DFT results

| formula | symmetry | case | method | remark | result |
|---|---|---|---|---|---|
| K3V3O8 | P-3m1, trigonal | start: r²SCAN | spin-polarised G0W0 from r2SCAN | - | margin from the conduction edge up to the lowest empty d level by G0W0 from r2SCAN 0.00 eV |
| Ca3Zn9Si2 | Immm, orthorhombic | - | DFT-r2SCAN | - | plasma frequency 4.45 eV; rms Fermi velocity 6.08 ×10⁵ m/s; resistivity times mean free path 16.1 ×10⁻¹⁶ Ω m²; lowest plasma frequency 3.73 eV; highest plasma frequency 5.59 eV; resistivity times mean free path along best axis 10.5 ×10⁻¹⁶ Ω m² |
| Y2VO4(AsO4) | I-4m2 | electrons | r2SCAN+SOC | - | Seebeck coefficient at 900 K (doping 1e+18 per cm³) -753 μV/K; Seebeck coefficient at 900 K (doping 1e+19 per cm³) -555 μV/K; Seebeck coefficient at 900 K (doping 1e+20 per cm³) -358 μV/K; Seebeck coefficient at 900 K (doping 1e+21 per cm³) -170 μV/K |
| Nb2VSn | P42/mmc, tetragonal | - | DFT-r2SCAN | - | states at Fermi level with spin-orbit coupling 1.31 per eV per atom |
| Au3Zn2 | Immm, orthorhombic | - | DFT-PBEsol | - | formation energy -0.19 eV per atom |
| Co2Si2Ge | P-3m1, trigonal | - | DFT-HSE06 | - | lowest optical phonon at the zone centre (negative if imaginary) 157.0 cm⁻¹ |
| Ca2PO3N | Pnma, orthorhombic | P 2p core level, reference: CoP, in space group 62 | DFT-r2SCAN | - | binding energy from the valence band top 131.18 eV; binding energy shift 1.68 eV; initial state part of the shift -0.72 eV; screening part of the shift 2.40 eV |
| Ti3Mo4 | I4/mmm, tetragonal | - | DFT (LDA) | - | density of states within about 0.2 eV of the Fermi level 1.084 states/eV per atom |
| BeSnAsP | I212121, orthorhombic | - | DFT-r2SCAN | - | elastic constant (C11) 122 GPa; elastic constant (C12) 50.9 GPa; elastic constant (C13) 47.4 GPa; elastic constant (C22) 123 GPa; elastic constant (C23) 48.0 GPa; elastic constant (C33) 122 GPa |
| Ba4O3F2 | C2/m, monoclinic | - | DFT-r2SCAN | - | shear modulus 19.2 GPa; Young's modulus 51.4 GPa; Poisson ratio 0.34; density 5.00 g/cm³; hydrostatic bulk modulus 51.9 GPa; universal anisotropy index 0.55 |
| BaSm2Se4 | Pnma, orthorhombic | - | r2SCAN+rVV10 shifted to the HSE06 gap | - | refractive index at long wavelengths 2.51; electronic permittivity 6.31; refractive index at 589 nm 2.71; birefringence at long wavelengths 0.062; birefringence at 589 nm 0.083; onset of direct absorption at 1 per μm 2.74 eV |
| melt-quenched amorphous Si0.61Zr0.21Ge0.18O2 | - | - | r2SCAN+rVV10 | a learned potential made the glass | density 3.088 g/cm³; Young's modulus 62.687 GPa; mean coordination of the cations 4.230; mean bond length 1.739 Å; formation energy -2.850 eV/atom |
| Sc12HfAl3 | P4/mmm | - | DFT-r2SCAN | - | magnetisation 0.095 T; spin polarisation at Fermi level -14 % |
| TiAsSe4 | C2/m, monoclinic | - | r2SCAN+rVV10 | - | field gradient Vzz (Ti) -1.55 ×10²¹ V/m²; field gradient's asymmetry (Ti) 0.49; quadrupole coupling size (Ti) 9.24 MHz; highest NQR line (Ti) 1.93 MHz; field gradient Vzz (As) 3.69 ×10²¹ V/m²; field gradient's asymmetry (As) 0.43 |
| PtScTaO6 | P42nm, tetragonal | - | DFT-r2SCAN | - | vibrational free energy (50 K) 72 meV/atom; vibrational free energy (100 K) 70 meV/atom; vibrational free energy (200 K) 62 meV/atom; vibrational free energy (298 K) 48 meV/atom; vibrational free energy (600 K) -33 meV/atom; vibrational free energy (1000 K) -194 meV/atom |
| Ti2Fe2Pt2GaAl | P-4m2, tetragonal | - | DFT-r2SCAN | - | states at Fermi level with spin-orbit coupling 0.33 per eV per atom |
| Sn(PF6)F | P1 | - | r2SCAN and r2SCAN+rVV10 | signs depend on the cell's orientation | Pockels coefficient (r63) 0.70 pm/V; Pockels coefficient (r22) -0.66 pm/V; Pockels coefficient (r23) 0.56 pm/V; Pockels coefficient (r41) 0.54 pm/V; Pockels coefficient (r42) 0.44 pm/V; Pockels coefficient (r62) 0.36 pm/V |
| Zr3Fe2Zn3 | P-62m, hexagonal | - | DFT-r2SCAN | - | absorption of a small sphere in water (400 to 700 nm) 15 μm²/μm³; absorption of a small sphere in water (700 to 1350 nm) 4.3 μm²/μm³ |
| Y2Ni3AuSn4 | P-4m2, tetragonal | - | DFT-r2SCAN | - | states at the Fermi level 0.42 per eV per atom |
| Fe4IrRhSi2 | P-4m2, tetragonal | - | DFT-r2SCAN | - | volume 12.1 Å³ per atom |
| CrTiO3(OH) | Pmc21, orthorhombic | - | HSE06, on the structure from r2SCAN+U | - | electronic permittivity 4.63 |
| CaZr2Co2 | I4/mmm, tetragonal | - | r2SCAN-L | - | density of states within about 0.2 eV of the Fermi level 0.817 states/eV per atom |
| CrNb2O6 | C2/m, monoclinic | - | r2SCAN+U | - | mean spins with what they induce (Cr) 4 μB |
| silver sulfide | P212121, orthorhombic | - | r2SCAN+SOC | The undoped crystal's own electrons and holes change the coefficient by 10 μV/K or more up to 10²⁰ per cm³ at 300 K, up to 10²⁰ at 600 K and up to 10²⁰ at 900 K, and the second set's often at heavier doping and lower temperature too. Those values, of which some even have their sign reversed, hang on the overlap, and on giving electrons and holes the same relaxation time. r2SCAN can close a real gap. HSE06 gives these bands a gap of 0.11 eV | undoped carriers of each sign (300 K) 1.4e+19 per cm³; undoped carriers of each sign (600 K) 3.5e+19 per cm³; undoped carriers of each sign (900 K) 6.3e+19 per cm³ |
| HfVGe | I4/mmm, tetragonal | - | DFT-r2SCAN | - | highest mode slope 3.5 cm-1/GPa; highest mode Gruneisen parameter 1.67; least Gruneisen parameter of modes from 50 cm-1 1.2; bulk modulus 140 GPa |
| ZnMgSe (Zn content 43.75%)/In0.375Al0.1875Ga0.4375As interface, pseudomorphic on InP(110) | - | - | HSE06+SOC | - | hole barrier from the first layer into the second -1.416 eV; calculated first layer's gap 2.787 eV; calculated second layer's gap 0.883 eV |
| AgZr2Sn | I4/mmm, tetragonal | - | r2SCAN+SOC | - | density of states within about 0.2 eV of the Fermi level 0.761 states/eV per atom; mean Fermi velocity 3.695 10⁵ m/s |
| InAs(111)A [F-43m] with a BaAgSb(0001) [P63/mmc] overlayer, coincidence cell 2 | - | - | r2SCAN+rVV10 | - | work of separation 0.924 J/m²; shortest distance across 3.01 Å; interface dipole -2.71 eV |
| Ca4SiO2 | Amm2, orthorhombic | - | DFT-r2SCAN | - | volume 18.9 Å³ per atom |
| Fe2NiB | Pnma, orthorhombic | - | DFT-r2SCAN | - | resistivity times mean free path along worst axis 19.9 ×10⁻¹⁶ Ω m²; spin polarisation of current 63 % |
| LiNb3Rh4Bi4 | I-42m | - | DFT-r2SCAN | - | calculated band gap 0.61 eV |
| MgPt5Bi | P4/mmm | - | DFT-r2SCAN | - | absorption of a small sphere in water (400 to 700 nm) 12 μm²/μm³; absorption of a small sphere in water (700 to 1350 nm) 3.1 μm²/μm³ |